First-principles data

When Ta5Ge3 (I4/mcm, #140) is calculated with r²SCAN, the phonon entropy S_ph(50 K) is 24.0 J/(mol K), the phonon entropy S_ph(100 K) is 87.2 J/(mol K), the phonon entropy S_ph(200 K) is 193.6 J/(mol K), the phonon entropy S_ph(298 K) is 266.4 J/(mol K), the phonon entropy S_ph(600 K) is 400.8 J/(mol K) and the phonon entropy S_ph(1000 K) is 502.4 J/(mol K).
We ran r²SCAN+U on KCrV2O7 (P2/c) and found that its phonon entropy S_ph(50 K) is 12 J/(mol K), its phonon entropy S_ph(100 K) is 47 J/(mol K), its phonon entropy S_ph(200 K) is 130 J/(mol K), its phonon entropy S_ph(298 K) is 201 J/(mol K), its phonon entropy S_ph(600 K) is 360 J/(mol K) and its phonon entropy S_ph(1000 K) is 492 J/(mol K).
We ran r²SCAN on Sr3Pd3Al8 (Immm) and found that its convex hull distance ΔE_hull is 77 meV/atom, its cohesion energy is 3.85 eV/atom, its density of states at the Fermi energy is 0.28 per eV per atom, its unenhanced Sommerfeld coefficient γ is 9.2 mJ/(mol K²) and its density ρ is 4.42 g/cm3.
We ran r²SCAN on V3Co4B7 (Cmcm, #63) and found that its convex hull distance ΔE_hull is 80 meV/atom, its cohesion energy is 5.93 eV/atom, its density of states at the Fermi energy is 0.55 per eV per atom, its unenhanced Sommerfeld coefficient γ is 18.3 mJ/(mol K²) and its density ρ is 6.57 g/cm3.
We ran PBEsol+DMFT on ScZrV2Bi2 (I4mm) and found that its γ is 17.232 mJ/(mol K²).
We ran r²SCAN+U on Cr2WF8 (P-1, #2) and found that its phonon entropy S_ph(50 K) is 25 J/(mol K), its phonon entropy S_ph(100 K) is 82 J/(mol K), its phonon entropy S_ph(200 K) is 192 J/(mol K), its phonon entropy S_ph(298 K) is 279 J/(mol K), its phonon entropy S_ph(600 K) is 453 J/(mol K) and its phonon entropy S_ph(1000 K) is 590 J/(mol K).
When Hf2Ru (P4/mmm) is calculated with PBEsol+DMFT, the γ is 5.454 mJ/(mol K²).
We ran r²SCAN on DyAgSn (P63mc, #186) (remark: 4f levels left out) and found that its convex hull distance ΔE_hull is 0.0 meV/atom, its density of states at the Fermi energy is 0.12 per eV per atom, its unenhanced Sommerfeld coefficient γ is 0.87 mJ/(mol K²), its density ρ is 9.13 g/cm3 and its spin-orbit-corrected formation energy per atom is -0.665 eV/atom.